Simulation summary

Q: What does PBE+D3(BJ) give for trigonal MoS₆Se₂W₃ (P3m1)?
A: The unit-cell volume is 215.1 Å³ and the number of atoms in the cell is 12.

Q: What does GFN1-xTB (tight binding) give for Chevrel-phase Mo₆S₈Sn?
A: The unit-cell volume (hexagonal axes, 45 atoms) is 843.6 Å³.

Q: What does HSE06 give for tetragonal FeNiTi₄ (P4/mmm)?
A: The unit-cell volume is 85.01 Å³ and the number of formula units Z is 1.

Q: What does r2SCAN give for tetragonal Ba122 (I4/mmm)?
A: The unit-cell volume is 215.2 Å³ and the number of formula units Z is 2.

Task: estimate the PBE result for K2ReI4Cl2 (I4/mmm).
Answer: unit-cell volume 677.7 Å³ and number of formula units Z 2

Task: estimate the MACE-MPA-0 (machine-learned potential) result for orthorhombic Bi₂Cu₂O₄SSeSn (Cmcm).
Answer: unit-cell volume (44 atoms) 681.3 Å³ and volume per atom 15.48 Å³

Q: What does r2SCAN give for tetragonal BiLi₂Sb (P4/mmm)?
A: The unit-cell volume is 91.16 Å³, the number of formula units Z is 1 and the volume per atom is 22.79 Å³.

Q: What does PBEsol give for rhombohedral Ni₃PbSn₂ (R32)?
A: The unit-cell volume (hexagonal axes) is 622.1 Å³ and the number of formula units Z is 6.

Task: estimate the PBE result for brookite titanium dioxide (Pbca).
Answer: unit-cell volume 264.1 Å³ and number of atoms in the cell 24

Q: What does PBE give for hexagonal AgIn (P6̄m2)?
A: The unit-cell volume (2 atoms) is 42.81 Å³.

Q: What does r2SCAN give for monoclinic Hf₃N₆Y₂ (C2/m)?
A: The unit-cell volume (Z = 2) is 303.2 Å³.

Task: estimate the MACE-MPA-0 (machine-learned potential) result for trigonal C₂Nb₃P₂Ti (P3m1).
Answer: unit-cell volume 107.2 Å³ and number of formula units Z 1